First-principles data

- hcp Mg in P63/mmc: EAM (force field) unit-cell volume (2 atoms) 45.56 Å³
- RaF2 in Fm-3m: r2SCAN unit-cell volume 261.0 Å³, number of formula units Z 4
- In2GaAlSe6 in Cm: PBEsol unit-cell volume 480.7 Å³, number of formula units Z 2
- In4AlGaAs2Sb4 in Cm: PET-MAD-S 1.6 (machine-learned potential) unit-cell volume 733.0 Å³, number of atoms in the cell 24, volume per atom 30.54 Å³
- Al<sub>2</sub>Pt<sub>3</sub>Si<sub>4</sub> in P-3m1: r2SCAN unit-cell volume (Z = 1) 145.4 Å³
- Cu<sub>3</sub>S<sub>2</sub> in R32: r2SCAN unit-cell volume (hexagonal axes) 226.7 Å³, number of formula units Z 3
- InAl<sub>5</sub>P<sub>2</sub>As<sub>4</sub> in P3m1: WC unit-cell volume 274.4 Å³, number of formula units Z 1
- NH3S2Cl2 in P1: r2SCAN+D4 unit-cell volume (Z = 1) 143.4 Å³